{"formula": "MnNi3", "sg": "R-3m", "xc": "DFT-r2SCAN", "formation energy per atom [eV atom⁻¹]": -0.18}
{"formula": "AsBr₄Tl", "sg": "#15", "xc": "r2SCAN+rVV10", "hole effective mass at 9 degrees from the direction perpendicular to the ab plane [m_e]": 0.25, "hole effective mass at 9° from the a axis [m_e]": 1.7, "hole mass along the b-axis [m_e]": 3.6}
{"formula": "TbCrO3", "sg": "Pnma", "xc": "r2SCAN+U", "ratio of bulk to shear moduli (K/G)": 1.98, "longitudinal elastic wave velocity (v_l) [km s⁻¹]": 6.69, "transverse sound velocity [km s⁻¹]": 3.68, "Debye velocity [km s⁻¹]": 4.10, "Θ_D [K]": 548, "minimum lattice thermal conductivity [W/m·K]": 1.6}
{"formula": "GeLiO₅Sb", "sg": "#15", "xc": "DFT-r2SCAN", "energy offset between the first and second valence bands [eV]": 0.26}
{"formula": "CuS₂Sc", "sg": "#156", "xc": "r2SCAN with spin–orbit coupling", "remark": "The undoped crystal's own electrons and holes change the coefficient by 10 μV/K or more up to 10¹⁸ per cm³ at 900 K, and the second set's often at heavier doping and lower temperature too. Those values hang on the gap, and on giving electrons and holes the same relaxation time. r2SCAN usually makes a gap too narrow. HSE06 gives these bands a gap of 1.89 eV", "intrinsic Seebeck coefficient at 600 K [μV/K]": -47, "intrinsic Seebeck coefficient at 900 K [μV/K]": -2}
{"formula": "B₂CuO₆Sr₂", "sg": "#14", "case": "(001) surface plane, outermost layer 2 O, subsurface SrB, from the bulk band edges", "xc": "DFT-HSE06", "E_vac − E_CBM [eV]": 2.04}
{"formula": "AsCdNa", "sg": "#62", "case": "n-type conduction", "xc": "r2SCAN with spin–orbit coupling", "remark": "The undoped crystal's own electrons and holes change the coefficient by 10 μV/K or more up to 10¹⁸ per cm³ at 600 K and up to 10¹⁹ at 900 K, and the second set's often at heavier doping and lower temperature too. Those values hang on the gap, and on giving electrons and holes the same relaxation time. r2SCAN can close a real gap. HSE06 gives these bands a gap of 0.14 eV", "maximum PF/τ at 600 K [×10¹⁰ W/(m K² s)]": 2.0, "maximum PF/τ at 900 K [×10¹⁰ W/(m K² s)]": 5.5}
{"formula": "Pt₂RhY₂Zn₃Zr", "sg": "#38", "xc": "DFT-r2SCAN", "V_zz(Rh) [×10²¹ V/m²]": -8.92, "rhodium electric field gradient (EFG) asymmetry parameter": 0.91}
{"formula": "Sr4Nb2O9", "sg": "P63/m", "xc": "DFT-r2SCAN", "low-frequency dielectric constant": 17.6}
{"formula": "cubic BP", "experiment": "Debye temperature = 985 K", "xc": "revTPSS", "longitudinal sound speed c_l [km s⁻¹]": 11.3, "transverse sound speed c_T [km s⁻¹]": 7.39, "Θ_D [K]": 1061}
{"formula": "Ga3Al3P2Sb4", "sg": "P3m1", "xc": "GAM", "softest optical mode frequency at q = 0 (negative if unstable) [1/cm]": 32.47}
{"formula": "CrMn₂Na₂O₆", "sg": "#5", "xc": "r2SCAN+U shifted to the HSE06 gap", "refractive index at 589 nm nearly normal to the ab plane": 1.92, "refractive index n at 8° from [100] (λ = 589 nm)": 2.20, "index of refraction for b-polarized light (589 nm)": 2.31}
{"formula": "Rh (111)/rhombohedral perovskite-structured LaAlO₃ (101̄0)", "xc": "r2SCAN+rVV10", "film–substrate separation [Å]": 1.75}
{"formula": "Br₆KPbSc", "sg": "#163", "xc": "r2SCAN shifted to the HSE06 gap with spin–orbit coupling", "RI (long-wavelength limit)": 1.93, "optical dielectric constant": 3.71, "optical constant n at 589 nm": 2.00, "double refraction at long wavelengths": 0.081, "Δn(589 nm)": 0.103, "Abbe value": 17}
{"formula": "Ge6SiC", "sg": "P3m1", "case": "-2.4% biaxial strain in the (0001) plane", "xc": "DFT-r2SCAN", "volume per atom [Å³/atom]": 19.0}
{"formula": "Al₂AsBi₃GaIn", "sg": "#6", "case": "external pressure of 3 GPa", "xc": "DFT (LDA)", "calculated E_gap [eV]": 0.00}
{"formula": "L12 Pd₃Pt", "xc": "DFT-r2SCAN", "elastic modulus c11 [GPa]": 252, "elastic modulus c12 [GPa]": 179, "elastic modulus c44 [GPa]": 86.6}
{"formula": "α-Li₂O", "case": "oxygen interstitial", "xc": "r2SCAN with HSE06 band edges", "ZPL energy for hole capture by the -1 charge state [eV]": 3.37, "relaxation energy for hole capture in charge state -1 [eV]": 2.52}
{"formula": "Zn2OSe", "sg": "I-42d", "xc": "DFT-r2SCAN", "formation energy per atom [eV atom⁻¹]": -1.14}
{"formula": "O₆PdScSr₂", "sg": "#14", "xc": "DFT-r2SCAN", "remark": "may be too low, without LO-TO splitting", "max. phonon frequency [1/cm]": 739}
{"formula": "monoclinic HfO2", "sg": "P21/c", "case": "S on O's site next to interstitial Cu", "xc": "DFT-r2SCAN", "remark": "a level of S_O–Cu_i may be missing", "metastable (5+/4+) level relative to the valence band maximum [eV]": 0.13, "metastable (4+/3+) level relative to the valence band maximum [eV]": 0.87, "metastable (3+/2+) level relative to the valence band maximum [eV]": 0.54, "metastable (+/0) level relative to the valence band maximum [eV]": 4.13, "metastable (0/-) level relative to the valence band maximum [eV]": 3.77}
{"formula": "As₄In₂Sr₃", "sg": "#12", "xc": "DFT-PBEsol", "remark": "doubtful: the gap is so narrow that the bands may be inverted", "electron effective mass [m_e]": 0.32}
{"formula": "Ce₂La₂O₅Se₂", "sg": "#139", "xc": "DFT-r2SCAN", "volume per atom [Å³/atom]": 20.9}
{"formula": "Cd₁₆Hg₇IrS₈Se₁₆", "sg": "#1", "xc": "r2SCAN+rVV10", "volume per atom [Å³/atom]": 27.2}